First-principles data

C$_2$GaMo$_2$Ti (P6$_3$/mmc) / vdW-DF3-opt1 / volume per atom: 12 Å³/atom
FeSbO3 (Cm) / r2SCAN+U / volume per atom: 14 Å³/atom